First-principles data

compound  space group  method  result
Co1 P1 Pd1  P4/nmm  r2SCAN  unit cell volume 74.50 Å³; number of atoms in the cell 6; volume per atom 12.42 Å³
ordered CuInS<sub>1.5</sub>Se<sub>0.5</sub>  C2  PBE+D3  unit cell volume (16 atoms) 350.9 Å³
K3 O4 Sb1  I-43m  PBEsol  volume of the unit cell 296.3 Å³; number of formula units Z 2; volume per atom 18.52 Å³
Cu2 La3 Pd6  Im-3m  r2SCAN  cell volume (Z = 4) 881.8 Å³
Ge4 Ta3 Ti1 Zr4  I-42m  AM05  cell volume 434.6 Å³; number of atoms in the cell 24
(H3O)I  R3m  r2SCAN+rVV10  cell volume V (hexagonal axes) 240.0 Å³; number of atoms in the cell 15
cubic perovskite potassium zinc fluoride  -  optB86b-vdW  unit-cell volume 67.65 Å³; number of formula units Z 1
Np2 Rh2 Sn1  P4/mbm  PBE  volume of the unit cell 209.2 Å³; number of atoms in the cell 10